Calculated properties

* CaYAuSe3 (P21/m), Y vacancy: r2SCAN with HSE06 band edges (remark: further charges may be stable) (2−/3−) defect level above the top of the valence band 0.41 eV, (2−/3−) defect level below the bottom of the conduction band 0.05 eV
* alpha-Al2O3 (R-3c), N on O's site next to interstitial Cu: DFT-r2SCAN (3+/2+) defect level above the top of the valence band 0.10 eV, (2+/+) defect level above the top of the valence band 1.14 eV, (+/0) defect level above the top of the valence band 3.14 eV
* InGeTe₃ (R-3, no. 148), Br-for-Te substitution (Br_Te): DD-RSH-CAM (+/−) defect level above the top of the valence band 1.11 eV, (+/−) defect level below the bottom of the conduction band 0.12 eV
* HfZrO₄ (HZO) (Pc, no. 7), Ga-for-Hf substitution complexed with an Al-for-Hf substitution (Ga_Hf–Al_Hf), long-range-ordered alloy: PBE0 (remark: the host may rearrange around Al_Hf–Ga_Hf(0)) (0/2−) defect level above the top of the valence band 2.11 eV
* ZnHg₂Te₃ (Cc, no. 9), Li-for-Hg substitution (Li_Hg), Wyckoff position 4a (0, 0.08, 0): r2SCAN+rVV10 with HSE06 band edges (0/−) defect level above the top of the valence band 0.01 eV, (0/−) defect level below the bottom of the conduction band 0.65 eV
* anatase titania, N-for-O substitution (N_O): DFT-r2SCAN (5+/−) defect level above the top of the valence band 1.31 eV
* HgZn2Se3 (Cc), Tm on Hg's site: r2SCAN+rVV10 with HSE06 band edges (remark: 4f levels left out) (+/0) defect level above the top of the valence band 1.43 eV, (+/0) defect level below the bottom of the conduction band 0.01 eV
* Mo₂SeS₃ (P3m1, no. 156), S-on-Mo antisite (S_Mo), Wyckoff position 1a (0, 0, 0): r2SCAN+rVV10 with HSE06 band edges (remark: further charges may be stable) (0/−) defect level above the top of the valence band 0.71 eV, (0/−) defect level below the bottom of the conduction band 0.46 eV